First-principles data

At the DFT (r2SCAN) level, tetragonal barium gold gallium silicide (Ba₂Au₄Ga₃Si) (P4̄m2) shows a bare Drude plasma energy of 4.23 eV, a lowest of the three principal unscreened plasma energies of 2.50 eV, a lowest bulk plasmon energy of 11.10 eV, a plasmonic figure of merit −ε′/ε″ at 633 nm of 0.32, a total solar absorptance of an opaque surface of 36 % and a visible light transmittance of a 10 nm film of 25 %.

According to DFT (r2SCAN), triclinic barium lead oxide (Ba₂PbO₃) (P1̄) has a mh* at 27° from [111] of 1.4 m₀, a mh* at 6° from [011̄] of 3.0 m₀ and a mh* at 14° from [11̄1̄] of 13 m₀.

At the r2SCAN+rVV10 level, rhombohedral barium yttrium manganese sulfide (Ba₃YMnS₆) (R3̄c) shows a DOS at the Fermi level of 0.32 per eV per atom.

At the r2SCAN+rVV10 shifted to the HSE06 gap level, tetragonal SrBi₃O₄I₃ (I4mm) shows a computed absorption edge offset above Eg of 1.46 eV, an energy at which direct absorption first reaches 10 per micrometre of 2.96 eV, an absorption coefficient at 589 nm from direct transitions of 0.61 per μm and an ideal solar cell efficiency for a 0.5 μm thick absorber with direct absorption only of 5.9 %.

According to DFT (r2SCAN), a (0001) slab of hexagonal MoCo₃ intermetallic (P6̄m2) has a specific surface energy of 2.25 J m⁻².

At the PBEsol+DMFT at 600 K with U = 6.6 eV and a fixed double counting, paramagnetic level, orthorhombic Sr₃Fe₂B₄C₄AsP (Aea2) (u: 6.6, double counting: fixed, bands: pbesol, kelvin: 600) shows a DMFT bandgap Eg in the PM phase of 0.0 eV, a maximum persistent local magnetic moment along one axis in the paramagnetic state (DMFT) of 0.37 μ_B and a maximum root-mean-square z component of the instantaneous local moment in DMFT of 1.77 μ_B.

At the DFT (r2SCAN) level, layered LiMoO2 (R-3m) (at 6 GPa) (remark: without LO-TO splitting) shows a maximum zone-center phonon frequency (no LO-TO splitting) of 681 cm^-1.

At the MACE-MPA-0 (machine-learned potential) level, hexagonal lutetium carbide (LuC₈) (P6/mmm) shows a formation enthalpy of -0.11 eV per atom.

According to HSE06+D3, L12 LuPt3 (Pm-3m) has a formation enthalpy of -1.20 eV per atom.

At the DFT (r2SCAN) level, orthorhombic gold tin arsenide (Au₃Sn₄As) (Cmmm) shows a resistivity × MFP, worst axis of 13.8 ×10⁻¹⁶ Ω m².

At the DFT (r2SCAN) level, Cu2MnS3 (C2/m) shows a total magnetic moment per atom of 0.50 μ_B/atom.

According to HSE06 + spin-orbit coupling, electrons in Bi6GeTe10 (R-3m) has a Seebeck coefficient at 600 K and a carrier concentration of 1e+18 cm⁻³ of -9 μV/K, a Seebeck coefficient at 600 K and a carrier concentration of 1e+19 cm⁻³ of -86 μV/K and a Seebeck coefficient at 600 K and a carrier concentration of 1e+20 cm⁻³ of -96 μV/K.

According to DFT (r2SCAN), Hf4C2PS (P-6m2) has a DOS at the Fermi level of 0.33 per eV per atom.

According to DFT (r2SCAN), ZrMoN (P4/nmm) has a ħΩ_p of 5.0 eV, a r.m.s. band velocity at the Fermi level of 0.55 ×10⁶ m/s, a logarithmic average phonon frequency ω_log of 28 meV, an Allen–Dynes root-mean-square phonon frequency ω2 of 36 meV, an EPC constant λ × second moment of the phonon energy ⟨ω²⟩ of 610 meV² and a phonon energy at 50% of the integrated e-ph coupling strength λ of 26 meV.

At the optB88-vdW level, monoclinic PoTeSe₄ (P2/m) (remark: doubtful: the gap is so narrow that the bands may be crossed or inverted) shows a computed VBM–CBM gap of 0.04 eV.

At the B3LYP level, spinel Ni₃S₄ shows a Ni spin moment of 1.35 μ_B.